Simulation summary

With DFT (r2SCAN), we obtain for MnIr₃ in Pm-3m, No. 221 a density of 18.83 g/cm³, a cohesive energy of 6.37 eV/atom and a states at Fermi level of 0.95 per eV per atom.
In the lab, Sc2O3 (cubic, Ia-3) shows a density of 3.864 g/cm³ (298 K). Calculations on Sc₂O₃ in R-3, No. 148 with DFT (r2SCAN) yield a density of 3.724 g/cm³, a mean distance to the nearest neighbour of 2.058 Å, a lattice constant a of 5.385 Å, a lattice constant c of 14.69 Å and a mean distance from the O site to its 4 nearest neighbours of 2.131 Å.
With LAK, we obtain for Sr₃Zn₂P₄ in C2/m, No. 12 a density of 4.06 g/cm³ and an energy above competing phases of 22 meV/atom.
With r2SCAN+rVV10, we obtain for CdGa₂SiAs₄ in I-42m, No. 121 a density of 5.21 g/cm³ and a cohesive energy of 3.36 eV/atom.
With DFT (r2SCAN), we obtain for amorphous Ni75P25 (remark: a learned potential made the glass) a density of 7.936 g/cm³, a mean coordination of 11.53, a mean bond length of 2.450 Å and a formation energy of -0.360 eV/atom.
Experiment gives MnAlGe (tetragonal, P4/nmm) a density of 5.65 g/cm³. Calculations on MnAlGe in Imm2 with DFT (r2SCAN) yield a density of 6.02 g/cm³, an energy above competing phases of 146 meV/atom, a cohesive energy of 3.64 eV/atom and a states at Fermi level of 0.29 per eV per atom.
Calculations on ScMn₂Ga₅ in I4/mmm, No. 139 with DFT (r2SCAN) yield a density of 6.73 g/cm³, an energy above competing phases of 6 meV/atom, a cohesive energy of 3.45 eV/atom and a states at Fermi level of 0.30 per eV per atom.
Calculations on PrPdZn in P-62m, No. 189 with DFT (r2SCAN) yield a density of 8.16 g/cm³, an energy above competing phases of 10 meV/atom and a states at Fermi level of 0.63 per eV per atom.
With DFT (r2SCAN), we obtain for Mg₄ZnO₅ in I4/m, No. 87 a density of 4.30 g/cm³, an energy above competing phases of 17 meV/atom and a cohesive energy of 4.94 eV/atom.
With r2SCAN+rVV10, we obtain for Ag₄SnSe₄ in Cmcm, No. 63 a density of 6.35 g/cm³.
With DFT (r2SCAN), we obtain for ScPt2Si3 in C2/m a density of 8.78 g/cm³.
With DFT (r2SCAN), we obtain for TaVGe₂ in Pbam, No. 55 (non-spin-polarized) a density of 9.94 g/cm³, a cohesive energy of 5.28 eV/atom and a states at Fermi level of 0.706 per eV per atom.